Calculated properties

- BeO(11-20)/YOF(0001) stack: r2SCAN+rVV10 W_sep 0.937 J m-2, shortest interatomic distance across the interface 1.62 Å, interface dipole 0.778 eV
- Ba2CuAu6Si (R-3m): r2SCAN formation energy per atom -0.53 eV/atom
- InGa3P3Sb (P3m1), +0.8% biaxial strain in the (11-20) plane: HSEsol+SOC (remark: doubtful: the gap is so narrow that the bands may be crossed or inverted) theoretical band gap 0.11 eV
- RaMnS3 (radium manganese sulfide) (P6_3/mmc): r2SCAN net magnetization 0.00 μB per atom
- VKP2S7 (C2): r2SCAN normalized first moment of the occupied S 3p projected density of states about the VBM -3.02 eV
- MgScGa2 intermetallic (P4/mmm): HISS lowest zone-center optical phonon frequency (negative if imaginary) 113.7 cm⁻¹
- Y6SbP2Se3 (C2/m): r2SCAN average Bader volume of Y 15.9 Å3, average Bader volume of Sb 38.3 Å3, average Bader volume of P 31.5 Å3, average Bader volume of Se 33.1 Å3
- InTl on amorphous HfO2: r2SCAN with HSE06 band edges (remark: a learned potential made the glass; doubtful) p-type SBH 3.926 eV